First-principles data

r2SCAN meta-GGA gives Ca4Ag3Ga (No. 123) a DOS(EF) of 0.66 per eV per atom.
r2SCAN meta-GGA predicts that Ti2Mn3Si4 (Cmce) has a ρλ product along the least favorable axis of 25.5 ×10⁻¹⁶ Ω m² and a current spin polarisation P of 14 %.
PET-MAD-S 1.6+D3(BJ) (machine-learned potential) gives an isolated sheet of PbCdBr2I2 (No. 12) (number of layers: 4) a cleaving energy of 0.18 J/m^2.
r2SCAN meta-GGA predicts that CsGa3(SeO3)2F6 (P63mc) has an E_form of -2.13 eV atom⁻¹.
r2SCAN meta-GGA gives L12 Fe3Pt (Pm-3m) (+4.5% uniaxial strain along [110], other dimensions held) a mean magnitude of the group velocity on the Fermi surface of 3.084 10⁵ m/s, a spin polarisation of the electronic states near the Fermi level of -76.66 %, a highest spin moment of any atom of 3.115 Bohr magnetons and an applied uniaxial stress (σ > 0 for tension) of 6.998 GPa. Measurements on unstrained Fe3Pt (ordered fcc, Pm-3m) find an ordered moment of 2.7 μB (for Fe).
GGA-PBEsol predicts that ZrCoNiSi2 (No. 119) has a lowest optical phonon frequency at Γ (imaginary shown as negative) of 173.3 1/cm.
r2SCAN meta-GGA gives Ta4W3 (No. 139) an imaginary part of the relative permittivity at 633 nm of 21.
r2SCAN meta-GGA gives LiSc3Pd2 (No. 227) a computed VBM–CBM gap of 0.00 eV.